Computed values

Formula; Space group; Case; Functional; Remark; Formation energy with Fermi level in mid gap [eV]
Na₂KP₃O₉; P-1; F_O, Wyckoff position 2i (0.39, 0.11, 0.23), at the chemical potential limit that most favours the defect; r2SCAN with HSE06 band edges; -; 0.95
CdKSb; P4/nmm; Cdᵢ, in the growth regime where the defect forms most readily; r2SCAN+rVV10 with HSE06 band edges; further charges may be stable; 1.93
Cd3ZnTe4; I-42m; Zn vacancy, in the growth that favours it most; r2SCAN+rVV10 with HSE06 band edges; -; 0.88
SrBa₃Sb₂O₉; P-1; La_Sr, 1b lattice site, (x, y, z) = (0, 0, 0.5), growth limit where this defect forms most easily; r2SCAN with HSE06 band edges; further charges may be stable; -0.47